Simulation summary

SCAN run on RuW₃CN₃ (space group P6̄m2) finished: unit-cell volume (8 atoms) = 80.75 Å³, volume per atom = 10.09 Å³
DFT-r2SCAN run on Nb2CoSi2 (space group Immm) finished: unit-cell volume (Z = 2) = 140.4 Å³
DFT-r2SCAN run on ScGe (space group P2₁/m) finished: unit-cell volume = 76.22 Å³, number of atoms in the cell = 4
r²SCAN+rVV10 run on KCu₂NbSe₄ (space group Ama2) finished: unit-cell volume (32 atoms) = 808.3 Å³
SevenNet-l3i5+D3(BJ) (machine-learned potential) run on MgZn4O5 (space group R3m) finished: unit-cell volume (hexagonal axes) = 362.7 Å³, number of formula units Z = 3
DFT-HSE06 run on BaSrLaHfO₆ (space group Cm) finished: unit-cell volume = 323.3 Å³, number of atoms in the cell = 20, volume per atom = 16.17 Å³
DFT-PBEsol run on NaAlSi (space group P4/nmm) finished: unit-cell volume = 123.4 Å³, number of atoms in the cell = 6
DFT-HSE06 run on LuOF (space group P21/c) finished: unit-cell volume (12 atoms) = 161.6 Å³, volume per atom = 13.47 Å³
DFT-r2SCAN run on W₄Ir₃RhNi₁₆ (space group P4̄3m) finished: unit-cell volume (24 atoms) = 279.4 Å³
DFT-PBEsol run on Hf2Ta7C6 (space group P1) finished: unit-cell volume = 193.3 Å³, number of formula units Z = 1
DFT-r2SCAN run on Hf₃TiO₈ (space group I4̄2m) finished: unit-cell volume = 261.4 Å³, number of atoms in the cell = 24
DFT-r2SCAN run on AgF₃ (space group C222₁) finished: unit-cell volume = 224.2 Å³, number of formula units Z = 4
DFT (LDA) run on PbZrS₃ (space group R3m) finished: unit-cell volume (hexagonal axes, 15 atoms) = 338.8 Å³
PET-OMat-S (machine-learned potential) run on Mo₂Co₃Pt₄ (space group C2/m) finished: unit-cell volume (18 atoms) = 250.4 Å³
DFT-r2SCAN run on Pb3SnS4 (space group Pmm2) finished: unit-cell volume = 211.9 Å³, number of formula units Z = 1, volume per atom = 26.49 Å³
r²SCAN+U run on RbLi₂PuCl₆ (space group R3̄) finished: unit-cell volume (hexagonal axes) = 912.3 Å³, number of formula units Z = 3
SOGGA run on Cu₂SnSeS₂ (space group Cc) finished: unit-cell volume = 487.6 Å³, number of formula units Z = 4
DFT-r2SCAN run on Rb₂Cu₂TiS₄ (space group P4₂/mcm) finished: unit-cell volume = 415.4 Å³, number of formula units Z = 2
PET-OMAD-S (machine-learned potential) run on Na₂MgCdAs₂ (space group P4̄m2) finished: unit-cell volume = 137.3 Å³, number of formula units Z = 1
r²SCAN+rVV10 run on alpha-LiMgP finished: unit-cell volume = 213.4 Å³, number of formula units Z = 4
DFT-r2SCAN run on Gd₂RuSi₂ (space group C2/m) finished: unit-cell volume (20 atoms) = 403.8 Å³
DFT-PBEsol run on InGaAsSb (space group R3m) finished: unit-cell volume (hexagonal axes) = 683.0 Å³, number of formula units Z = 6
DFT-PBEsol run on Mg₂Ni₃As (space group R3̄m) finished: unit-cell volume (hexagonal axes) = 240.0 Å³, number of atoms in the cell = 18
DFT (LDA) run on TiSiC₂ (space group P3m1) finished: unit-cell volume (12 atoms) = 135.7 Å³, volume per atom = 11.31 Å³